According to r²SCAN+rVV10, I₆InK₂La (R3, rhombohedral) has a formation energy of -1.43 eV atom⁻¹.
According to r²SCAN+rVV10, Fr3Ca2Cl7 (I4/mmm) has a formation energy of -2.60 eV atom⁻¹.
According to MACE-MPA-0 (machine-learned potential), Cd₃Hg₃S₄Te₂ (P3m1, trigonal) has a formation energy of -0.35 eV atom⁻¹.
At the DFT (r2SCAN) level, Ag₄HfTi (P4/mmm, tetragonal) shows a formation energy of 0.04 eV atom⁻¹.
At the r²SCAN+rVV10 level, In8CAs7S31F (P1) shows a formation energy of -0.33 eV atom⁻¹.
At the DFT (r2SCAN) level, AsCoGePt (P3m1, trigonal) shows a formation energy of -0.25 eV atom⁻¹.
According to DFT (r2SCAN), PdAl2 (Fm-3m) has a formation energy of -0.64 eV atom⁻¹.
At the hybrid DFT (HSE06) level, chalcopyrite MgP₂Sn shows a formation energy of -0.39 eV atom⁻¹.
According to MS2, GeO₄Ti (I4₁/amd, tetragonal) (remark: doubtful: it includes the strain energy of another functional's geometry) has a formation energy of -2.31 eV atom⁻¹.
At the DFT (LDA) level, CdS₆Se₂Zn₇ (P3m1, trigonal) (remark: doubtful: it includes the strain energy of another functional's geometry) shows a formation energy of -0.79 eV atom⁻¹.
At the PET-OMat-S (machine-learned potential) level, GaTa₈ (I4/mmm, tetragonal) shows a formation energy of -0.04 eV atom⁻¹.
According to DFT-PBEsol, Al₂Hf₃Zn (P4/mmm, tetragonal) has a formation energy of -0.31 eV atom⁻¹.